crystal	space group	theory	result
La₆RhSn₂	P-62m	r²SCAN	states at the Fermi level per eV per atom of its element (La 5d) 1.01; states at the Fermi level per eV per atom of its element (La 4f) 0.10; states at the Fermi level per eV per atom of its element (Rh 4d) 0.32; states at the Fermi level per eV per atom of its element (Sn 5s) 0.023; states at the Fermi level per eV per atom of its element (Sn 5p) 0.28
calcium ruthenium trioxide	P6₃22	r²SCAN	states at the Fermi level per eV per atom of its element (Ca 3d) 0.026; states at the Fermi level per eV per atom of its element (Ru 4d) 0.95; states at the Fermi level per eV per atom of its element (O 2p) 0.13